Simulation summary

tetragonal BiOCl was studied in rev-vdW-DF2, where its cell volume V equals 112.8 Å³ and its number of atoms in the cell equals 6.
simple cubic Bi (Pm3̄m) was studied in SCAN, where its cell volume V (1 atom) equals 33.65 Å³ and its volume per atom equals 33.65 Å³.
Within DFT-PBEsol, Sc3Co2In4 (P-6) is found to have a cell volume V (Z = 1) of 166.8 Å³.
rock-salt TlBr (Fm-3m) was studied in DFT-PBEsol, where its cell volume V (Z = 4) equals 281.5 Å³ and its volume per atom equals 35.19 Å³.
the Nb-Pd compound NbPd₂ (Immm) was studied in r2SCAN+rVV10, where its cell volume V (6 atoms) equals 92.47 Å³.
CdAlSiN₃ (P2₁) was studied in DFT (r2SCAN), where its cell volume V (Z = 2) equals 136.0 Å³.
Within PET-MAD-S 1.6+D3(BJ) (machine-learned potential), MoSSe (P6̄m2) is found to have a cell volume V of 114.8 Å³ and a number of atoms in the cell of 6.
the manganese iron titanium oxide Mn₃Fe₂TiO₈ (C2/m) was studied in PBE+U, where its cell volume V (Z = 4) equals 653.0 Å³.